First-principles data

Tl₂Sr₂US₆ (No. 12) by r2SCAN+rVV10 -> number of electrons in occupied 6s states per Tl atom 1.9, Tl 6s-band center vs. VBM (occupied states) -3.58 eV, number of electrons in occupied 6p states per Tl atom 0.9, number of electrons in occupied 6d states per U atom 3.0, number of electrons in occupied 5f states per U atom 2.7, U 5f-band center vs. VBM (occupied states) -0.97 eV
BiMg30NiO32 (Pmmm) by r2SCAN+U -> number of electrons in occupied 6s states per Bi atom 1.7, Bi 6s-band center vs. VBM (occupied states) -10.68 eV, number of electrons in occupied 6p states per Bi atom 1.4, Bi 6p-band center vs. VBM (occupied states) -8.42 eV, number of electrons in occupied 3d states per Ni atom 8.9, Ni 3d-band center vs. VBM (occupied states) -1.91 eV
Eu₂ZnP₂ (No. 36) by r2SCAN -> number of electrons in occupied 5d states per Eu atom 1.7, number of electrons in occupied 4f states per Eu atom 6.9, barycentre of the filled part of the Eu 4f band referenced to the Fermi energy -0.38 eV, number of electrons in occupied 3d states per Zn atom 9.9, barycentre of the filled part of the Zn 3d band referenced to the Fermi energy -8.15 eV, number of electrons in occupied 3p states per P atom 4.0
TiRhGa (No. 194) by r2SCAN -> number of electrons in occupied 4p states per Ga atom 2.4, barycentre of the filled part of the Ga 4p band referenced to the Fermi energy -3.29 eV
Y₆Ru₂Ga (No. 71) by r2SCAN -> number of electrons in occupied 4p states per Ga atom 2.6, barycentre of the filled part of the Ga 4p band referenced to the Fermi energy -1.68 eV
ZrTa₄Ru₅ (No. 123) by r2SCAN -> number of electrons in occupied 4d states per Zr atom 2.9, barycentre of the filled part of the Zr 4d band referenced to the Fermi energy -2.33 eV, number of electrons in occupied 5d states per Ta atom 3.8, barycentre of the filled part of the Ta 5d band referenced to the Fermi energy -3.69 eV, number of electrons in occupied 4d states per Ru atom 7.3, barycentre of the filled part of the Ru 4d band referenced to the Fermi energy -3.41 eV
Ca3MgPa2N6 (C2/m) by r2SCAN -> number of electrons in occupied 6d states per Pa atom 2.1, Pa 6d-band center vs. VBM (occupied states) -2.76 eV, number of electrons in occupied 5f states per Pa atom 1.6, Pa 5f-band center vs. VBM (occupied states) -1.49 eV, number of electrons in occupied 2p states per N atom 4.3, N 2p-band center vs. VBM (occupied states) -1.80 eV
Sc₃RhAg (No. 63) by r2SCAN -> number of electrons in occupied 3d states per Sc atom 1.8, barycentre of the filled part of the Sc 3d band referenced to the Fermi energy -1.66 eV, number of electrons in occupied 4d states per Rh atom 8.5, barycentre of the filled part of the Rh 4d band referenced to the Fermi energy -2.60 eV, number of electrons in occupied 4d states per Ag atom 9.7, barycentre of the filled part of the Ag 4d band referenced to the Fermi energy -5.71 eV